We ran GFN1-xTB (tight binding) on monoclinic SnSi5 in P2/m and found that its minimum optical phonon frequency ω_min at the Γ point (imaginary modes negative) is 40.47 cm^-1.
When tetragonal ZrFeCoSi2 in I-4m2 is calculated with r²SCAN, the shear modulus is 119 GPa, the Young modulus is 297 GPa, the Poisson's ratio ν is 0.25, the calculated density is 6.49 g/cm3, the modulus of hydrostatic compression is 198 GPa and the elastic anisotropy index Aᵁ is 0.06.
When cubic ZrCoBi in F-43m is calculated with r²SCAN, the Froehlich coupling parameter of the electron polaron is 0.478, the polaron binding energy E_pol (electron) is 16 meV, the polaron effective mass m*p (electron) is 1.7 m₀, the hole Fröhlich parameter αh is 0.416, the polaronic binding energy of a hole is 14 meV and the m* (hole polaron) is 1.4 m₀.
We ran r2SCAN with HSE06 band edges on Mg on Cu's site in Cu2InAlSe4 in I-4 (site 2c at 0 0.5 0.25, in the growth that favours it most) and found that its E_form (EF at midgap) is 0.28 eV.
We ran r2SCAN+rVV10 on La6P5F in C2/m and found that its F 2p electron count per atom (filled states) is 5.6 and its F 2p-band center vs. EF (occupied states) is -6.89 eV.
We ran r2SCAN+U on monoclinic NaFe4In2SbO12 in P21/c and found that its mean atomic volume is 11.7 Å³/atom.
We ran r²SCAN on a (11-21)-oriented surface of hexagonal divanadium nitride (terminated by a half-occupied layer of N over 3 V) and found that its surface relaxation Δz of the outer N atoms (relative to the slab center, outward positive) is -0.18 Å.
We ran r2SCAN+U on monoclinic CuFeV4O12 in C2 and found that its formation energy relative to the convex hull is 19 meV atom⁻¹ and its calculated density is 3.58 g/cm3.
We ran r²SCAN on tetragonal La2Ru2SnSi in P4mm and found that its unit-cell edge length a is 4.416 Å, its unit-cell parameter c is 7.185 Å, its calculated density is 7.426 g/cm3 and its average distance from each atom to its closest neighbor is 2.712 Å.
When Pt(001) on ZrO2(001) (baddeleyite structure) is calculated with r2SCAN+rVV10 (remark: this method failed a lab check: a work of adhesion's change between two substrates), the work of separation (WoS) is 1.50 J m⁻², the metal–substrate work of adhesion Wa (not exceeding 2σ_metal) is 1.50 J m⁻² and the Young's contact angle is 114 degrees.
We ran HSE06+SOC on hole-type charge carriers in trigonal Lu2O2S (lutetium oxysulfide) in P-3m1 and found that its S at carrier concentration 1e+18 cm⁻³ and T = 600 K is 659 μV K⁻¹, its S at carrier concentration 1e+19 cm⁻³ and T = 600 K is 462 μV K⁻¹, its S at carrier concentration 1e+20 cm⁻³ and T = 600 K is 270 μV K⁻¹ and its S at carrier concentration 1e+21 cm⁻³ and T = 600 K is 105 μV K⁻¹.
We ran r2SCAN+rVV10 with dielectric-dependent hybrid r2SCAN band edges on the Ga2AsP(100) [zincblende (110)]/GaAs(110) interface (remark: not checked against measurements) and found that its hole barrier from the film into the substrate is -0.21 eV and its electron barrier from the substrate into the film is 0.29 eV.
We ran r²SCAN on tetragonal CoPd5Te in P4/mmm and found that its electronic density of states at the Fermi level N(EF) is 0.34 per eV per atom.
When BaPbV2O7 in P21/c is calculated with HSE06, the computed minimum vertical gap between the valence and conduction bands is 4.39 eV.
We ran r²SCAN on SrPd2Al in P63/mmc and found that its CIE L* is 77, its CIELAB red-green coordinate a* is 6, its b* coordinate in CIELAB colour space is 13 and its chroma C* is 14.
When Mg3BN3 in P4/mmm is calculated with HSE06+SOC, the undoped thermopower at 900 K with ∇T along a is -168 μV K⁻¹ and the undoped thermopower at 900 K with ∇T along c is -715 μV K⁻¹.
We ran HSE06+SOC on BiInS2 in R-3m and found that its undoped thermopower at 300 K with ∇T along a is -1 μV K⁻¹, its undoped thermopower at 600 K with ∇T along a is -3 μV K⁻¹ and its undoped thermopower at 900 K with ∇T along a is -4 μV K⁻¹.
When the (010) surface of ZnInON in Pca21 is calculated with r²SCAN, the specific surface energy is 0.90 J m⁻².
When tetragonal Th2Tl in I4/mcm is calculated with r²SCAN, the room-temperature resistivity is 45.0 uOhm cm.
We ran HSE06+SOC on holes in KAlTe2 in I4/mcm and found that its peak relaxation-time-normalized power factor at 300 K is 12 ×10¹⁰ W/(m K² s), its peak relaxation-time-normalized power factor at 600 K is 29 ×10¹⁰ W/(m K² s) and its peak relaxation-time-normalized power factor at 900 K is 40 ×10¹⁰ W/(m K² s).
When tetragonal Sc3AgGa12 in P4/mmm is calculated with r²SCAN, the distance between nearest gallium atoms is 2.82 Å, the minimum Ag–Ga interatomic distance is 2.87 Å and the minimum Sc–Ga interatomic distance is 2.88 Å.
When monoclinic BiSnBS4 in P21 is calculated with r2SCAN+rVV10 (remark: without LO-TO splitting), the ω_max(Γ) is 889 cm^-1.
When D024 TiNi3 is calculated with r²SCAN, the distance between nearest nickel atoms is 2.44 Å and the minimum Ti–Ni interatomic distance is 2.52 Å.
We ran r2SCAN+U on monoclinic ZnNiF5 in C2/c (remark: elastically unstable) and found that its stiffness coefficient c46 is 12.0 GPa.
We ran HSE06+SOC on hole-type charge carriers in monoclinic Ba6Te2Se3S in C2/m and found that its peak relaxation-time-normalized power factor at 300 K is 5.2 ×10¹⁰ W/(m K² s), its peak relaxation-time-normalized power factor at 600 K is 15 ×10¹⁰ W/(m K² s) and its peak relaxation-time-normalized power factor at 900 K is 24 ×10¹⁰ W/(m K² s).
When monoclinic Cu3Ag in P21/m is calculated with r²SCAN, the Im ε_inter at ħω = 0.5 eV is 40, the Im ε_inter at ħω = 0.75 eV is 8.5, the Im ε_inter at ħω = 1 eV is 3.2, the Im ε_inter at ħω = 1.25 eV is 1.6, the Im ε_inter at ħω = 1.5 eV is 0.89 and the Im ε_inter at ħω = 2 eV is 5.7.
When W2Rh in Fd-3m is calculated with GGA-PBEsol, the calculated density is 16.43 g/cm3, the average distance from each atom to its closest neighbor is 2.709 Å, the unit-cell edge length a is 7.246 Å and the average distance from the W site to its 6 nearest neighbors is 2.562 Å.
When Sr3Zn2P4 in C2/m (at 600 K) is calculated with r²SCAN, the frequency at 50% cumulative lattice thermal conductivity for 100 nm grains is 61 cm^-1 and the frequency at 90% cumulative lattice thermal conductivity for 100 nm grains is 145 cm^-1.
When orthorhombic LiNiAsO4 in Pnma is calculated with r2SCAN+U, the √⟨u²⟩ per Cartesian component for Li at 298 K is 0.135 Å, the √⟨u²⟩ per Cartesian component for Ni at 298 K is 0.070 Å, the √⟨u²⟩ per Cartesian component for As at 298 K is 0.064 Å and the √⟨u²⟩ per Cartesian component for O at 298 K is 0.083 Å.
When tetragonal YSc2Pd2 in P4/mbm is calculated with r²SCAN, the electronic density of states at the Fermi level N(EF) is 0.86 per eV per atom.
We ran r2SCAN+rVV10 on Gd3NbO7(010)/MgTiO3(01-12) and found that its work of interfacial separation is 1.39 J m⁻², its closest atomic contact across the interface is 1.77 Å and its interfacial dipole shift is 0.584 eV.
We ran r2SCAN+U on MnOF in C2/m and found that its mean atomic volume is 11.2 Å³/atom.